Calculated properties

Ga5Ge (Cmmm, #65) was studied in r²SCAN, with independent particles, where its optical constant k of the film at 193 nm equals 2.27 and its refractive index n of the film at 193 nm equals 0.15.
Within r²SCAN + spin-orbit coupling, WNi14Ga (P4/mmm, #123) is found to have an orbital moment of W for c-axis magnetisation of 0.000 Bohr magnetons and an orbital contribution to the W magnetic moment with spins oriented along the a axis of -0.003 Bohr magnetons.
Within r²SCAN+rVV10, amorphous Se16Si17Te67 (remark: a learned potential made the glass) is found to have a mass density ρm of 4.863 g/cm3, an elastic modulus of 16.694 GPa, an average number of nearest neighbors per atom of 2.423, an average bond length of 2.597 Å and a formation energy E_f of -0.026 eV per atom.
Within DD-RSH-CAM, Li replacing Ca (Li_Ca) in gamma-Ca2SiO4 (4a site at (0, 0, 0)) (remark: further charges may be stable) is found to have a (0/1-) defect level above the top of the valence band of 2.70 eV and a (0/1-) defect level below the bottom of the conduction band of 5.47 eV.
KLi2LaBi2 (P-3m1, #164) was studied in HSE06, where its calculated E_gap equals 0.99 eV.
Within r2SCAN, NdPt2B(10-11) (P6222, #180) (top layer a half-occupied layer of Nd, then NdPt) is found to have a displacement of surface neodymium atoms away from the middle of the slab of -0.17 Å.
SrMg2PtGa (I4mm, #107) was studied in r2SCAN, where its CIELAB lightness L* equals 85, its a* equals 0.00, its yellowness (b*) equals 11 and its C* value in CIELAB color space equals 11.
CsBiO2 (C2/c, #15) was studied in r2SCAN, where its C46 equals -5.0 GPa.